Computed values

Calculations on the TiN(100)/Cs$_2$GeF$_6$(110) interface with r2SCAN+rVV10 with HSE06 band edges (remark: this method failed a lab check: a barrier's change between two metals on one substrate) yield an electron Schottky barrier of 0.858 eV and a hole Schottky barrier of 7.94 eV.

Calculations on Pm-3m TbMg(100) on P-1 HfZrO4(001) [baddeleyite (001)] with r2SCAN+rVV10 with HSE06 band edges (remark: this method failed a lab check: a barrier's change between two metals on one substrate; 4f levels left out) yield an electron Schottky barrier of 0.84 eV and a hole Schottky barrier of 4.53 eV.

Calculations on a film of VSi$_2$ on Si(110), with Sr segregation with r2SCAN with HSE06 band edges (remark: this method failed its lab check) yield an electron Schottky barrier of 0.31 eV and a hole Schottky barrier of 0.81 eV.

With r2SCAN+rVV10 with HSE06 band edges, we obtain for the TaN(11$\bar{2}$0) (P$\bar{6}$m2)/ScAl$_3$N$_4$(010) [wurtzite (11-20)] interface (remark: this method failed a lab check: a barrier's change between two metals on one substrate) an electron Schottky barrier of 2.35 eV and a hole Schottky barrier of 2.69 eV.

Calculations on a film of Zr$_5$Ge$_3$ on AlSb(110) with r2SCAN with HSE06 band edges (remark: this method failed its lab check) yield an electron Schottky barrier of 0.81 eV and a hole Schottky barrier of 0.77 eV.

Calculations on LaAlO$_3$(11$\bar{2}$0) (rhombohedral perovskite structure) with a CuPd(110) overlayer with r2SCAN+rVV10 with HSE06 band edges yield an electron Schottky barrier of 1.93 eV.

With r2SCAN+rVV10 with HSE06 band edges, we obtain for P63/mmc Nb4AlC3(0001) on P-4m2 InGaP2(112) [zincblende (110)] (remark: this method failed a lab check: a barrier's change between two metals on one substrate) an electron Schottky barrier of 0.65 eV and a hole Schottky barrier of 1.13 eV.

Calculations on the NbRu(101)/BaZrO$_3$(100) interface with r2SCAN+rVV10 with HSE06 band edges (remark: this method failed a lab check: a barrier's change between two metals on one substrate) yield an electron Schottky barrier of 0.90 eV and a hole Schottky barrier of 3.78 eV.

Calculations on the HfTe$_3$(10$\bar{1}$)/HfGeTe$_4$(010) interface with r2SCAN+rVV10 with HSE06 band edges (remark: this method failed a lab check: a barrier's change between two metals on one substrate) yield an electron Schottky barrier of 0.44 eV and a hole Schottky barrier of 0.21 eV.

With r2SCAN+rVV10 with HSE06 band edges, we obtain for the CoSi$_2$(111)/Zr$_2$N$_2$S(0001) interface (remark: this method failed a lab check: a barrier's change between two metals on one substrate) an electron Schottky barrier of 0.04 eV and a hole Schottky barrier of 1.39 eV.

Calculations on the YGa$_2$(0001)/polar orthorhombic ZrO$_2$(100) interface with r2SCAN+rVV10 with HSE06 band edges (remark: this method failed a lab check: a barrier's change between two metals on one substrate) yield an electron Schottky barrier of 0.76 eV and a hole Schottky barrier of 4.75 eV.

Calculations on Cl in an interstitial site at the interface between NiSi(001) and the Si(001) substrate (1.12 × 10¹⁴ atoms per square centimeter) with HSE06 (remark: another sort of site lies lower; an idealized interface; the same calculation in r2SCAN failed its lab check) yield an electron SBH of 0.75 eV and a hole Schottky barrier height of 0.40 eV.

Calculations on the Ni$_3$Si(111)/NaBiO$_3$(0001) interface with r2SCAN+rVV10 with HSE06 band edges (remark: this method failed a lab check: a barrier's change between two metals on one substrate) yield an electron Schottky barrier of -0.373 eV and a hole Schottky barrier of 3.01 eV.

With r2SCAN+rVV10 with HSE06 band edges, we obtain for the CoPt(101)/Ca$_4$As$_2$O(001) interface (remark: this method failed a lab check: a barrier's change between two metals on one substrate) an electron Schottky barrier of 0.56 eV and a hole Schottky barrier of 1.29 eV.

Calculations on the In(110)/LaBr$_3$(10$\bar{1}$0) interface with r2SCAN+rVV10 with HSE06 band edges (remark: this method failed a lab check: a barrier's change between two metals on one substrate) yield an electron Schottky barrier of 0.928 eV and a hole Schottky barrier of 3.48 eV.

With r2SCAN with hybrid band edges, we obtain for the amorphous Si$_{0.6}$Mg$_{0.4}$O$_{1.6}$/Si interface (remark: a learned potential made the glass; this method failed its lab check) an electron injection barrier of 2.216 eV and a hole injection barrier of 4.671 eV.